Computed values

ordered HgSn$_{0.5}$Si$_{0.5}$As$_2$ (I$\bar{4}$), neutral Si vacancy (V$_\text{Si}$), Si-rich limit | r2SCAN+rVV10 | defect formation energy without geometry optimisation: 3.44 eV | change in net magnetic moment: 0.0 μ_B
titanite-type CaGe2O5 (C2/c), +1.8% shear strain between [100] and [010] | GLLB-SC | calculated smallest valence-to-conduction band gap at the same k-point: 5.215 eV
LiInSe2 (Pna21) | r2SCAN+rVV10 | ΔH$_f$: -1.03 eV per atom
BaAuP (P2$_1$3) | r2SCAN+rVV10 | volume per atom: 25.5 Å³/atom
LiNp$_2$MoO$_8$ (Cmmm) | r²SCAN | effective hole mass parallel to b: 5.1 mₑ | effective mass of holes in the c direction: 8.8 mₑ | m$_h$* (∥ a): 49 mₑ
Ia-3 Mg3P2(110) on P42/mnm MnF2(100) | r2SCAN+rVV10 | ideal work of separation (W$_{sep}$): 1.32 J/m² | shortest film–substrate distance: 1.91 Å | dipole potential step across the interface: -0.33 eV
BaBeNpN$_3$ (P$\bar{1}$) | r²SCAN | effective density of states for holes at T = 300 K: 4.5e+20 per cm³ | splitting between the top valence band and the next same-spin band: 0.00 eV | splitting between the highest spin-up and highest spin-down valence states: 1.01 eV
Mg$_2$Pt$_9$Ga (P4/mmm), neutral Pt vacancy (V$_\text{Pt}$) (site 3 of 4), supercell of 24 atoms | GGA-PBEsol | density of electronic states g(E) within roughly 0.4 eV on either side of the Fermi level: 0.735 states/eV per atom